First-principles data

monoclinic FePd6Zn5 (space group C2/m) | DFT-r2SCAN (remark: other calculations of this phase find no net moment) | net magnetic moment 3.64 μB per formula unit
InSiTe3 (space group P-31m) | vdW-DF-cx | magnetic moment 0.00 μB per formula unit
cubic La2MnGa6 (space group Fm-3m) | PW91 | magnetic moment 2.68 μB/formula unit
orthorhombic VPO4 (space group Cmcm) | DFT-PBEsol (remark: not the ground state) | magnetic moment per formula unit 2.00 μB
triclinic AgCu15Si8Se16S8 (space group P1) | r2SCANh | magnetic moment 0.00 μB/formula unit
triclinic MoSe4 (space group P-1) | r2SCAN+rVV10 | total magnetic moment 0.00 μB per formula unit
Na2Ni3S4 (space group R-3m) | DFT-r2SCAN | net magnetic moment 0.00 μB/formula unit
monoclinic TiNbZn (space group C2/m) | DFT-r2SCAN | net magnetic moment 0.00 μB per formula unit
triclinic Ge3Mo2O9 (space group P-1) | r2SCAN+U | net magnetic moment 0.00 μB per formula unit
monoclinic NbCl4 (space group C2/m) | r2SCAN+D4 | net moment per formula unit 0.00 μB
monoclinic AgCu3Cl4 (space group C2/m) | DFT-r2SCAN | net magnetic moment 0.00 μB per formula unit
Y2CoIrZn (space group Imm2) | DFT-r2SCAN | magnetic moment 0.00 μB per formula unit